Task: estimate the r²SCAN result for monoclinic AlBe12B6 (space group C2/m, #12).
Answer: width of the clear window above the lowest plasmon 0.89 eV, width of the hyperbolic range of photon energy 0.00 eV, chroma C* 90, lightness L* 88, redness a* -9 and yellowness b* 90

Task: estimate the r²SCAN+rVV10 result for tetragonal Y2SrO2 (space group I4/mmm, #139).
Answer: width of the clear window above the lowest plasmon 0.00 eV, width of the hyperbolic range of photon energy 0.00 eV, chroma C* 39, lightness L* 73, redness a* -10 and yellowness b* 38

Task: estimate the r²SCAN result for high-temperature V3O5.
Answer: width of the clear window above the lowest plasmon 0.00 eV, width of the hyperbolic range of photon energy 0.00 eV, chroma C* 36, lightness L* 37, redness a* 32 and yellowness b* -16

Q: What does r²SCAN give for tetragonal NbTiN2 (space group P4/mmm, #123)?
A: The width of the clear window above the lowest plasmon is 0.00 eV, the width of the hyperbolic range of photon energy is 0.00 eV, the chroma C* is 12, the lightness L* is 94.4, the redness a* is -2 and the yellowness b* is 12.